With GGA-PBE, we obtain for Zn2SSe (Cm) a cell volume of 356.5 Å³ and a number of formula units Z of 4.
Calculations on NaCrF4 (P2/m) with MACE-MPA-0+D3(BJ) (machine-learned potential) yield a cell volume of 79.55 Å³ and a number of atoms in the cell of 6.
With r²SCAN, we obtain for Ta4RhIn (I422) a conventional cell volume of 217.2 Å³, a number of formula units Z of 2 and a volume per atom of 18.10 Å³.
With MACE-MPA-0 (machine-learned potential), we obtain for Ag4In4Se3S5 (P1) a cell volume V (16 atoms) of 428.7 Å³.
Calculations on W2CrSi2C5 (P3m1) with r²SCAN yield a unit cell volume of 115.0 Å³, a number of atoms in the cell of 10 and a volume per atom of 11.50 Å³.
Calculations on AgHg2GaS4 (Pmn21) with HSE yield a unit-cell volume of 381.8 Å³ and a number of atoms in the cell of 16.
With PET-OMAD-S+D3(BJ) (machine-learned potential), we obtain for AlB4N3As2 (Cm) a unit cell volume of 249.9 Å³ and a number of formula units Z of 2.
With r²SCAN, we obtain for Zr2TaNbGe2 (Immm) a cell volume of 223.5 Å³ and a number of atoms in the cell of 12.
Calculations on Li2S (P4/nmm) with r²SCAN yield a unit cell volume of 87.90 Å³ and a number of formula units Z of 2.
Calculations on Ca3Ga2Si2 (C2/m) with r²SCAN yield a cell volume V (14 atoms) of 331.1 Å³ and a volume per atom of 23.65 Å³.
With PET-MAD-S 1.6+D3(BJ) (machine-learned potential), we obtain for Cd2SeTe (F-43m) a cell volume of 2011 Å³, a number of atoms in the cell of 64 and a volume per atom of 31.43 Å³.
With r²SCAN, we obtain for Y2Co2Zn (C2/c) a unit cell volume (Z = 4) of 372.4 Å³.
With r²SCAN, we obtain for NdCuGa3 (I4mm) a unit cell volume of 183.6 Å³ and a number of atoms in the cell of 10.
With GGA-PBEsol, we obtain for MgHg4STe4 (I-4m2) a volume of the unit cell (20 atoms) of 645.9 Å³.
Calculations on Ru2Al3 (I4/mmm) with GGA-PBEsol yield a cell volume V of 134.6 Å³, a number of atoms in the cell of 10 and a volume per atom of 13.46 Å³.
Calculations on Fr2ScF5 (P4/mmm) with r²SCAN yield a volume of the conventional unit cell of 194.2 Å³, a number of atoms in the cell of 8 and a volume per atom of 24.28 Å³.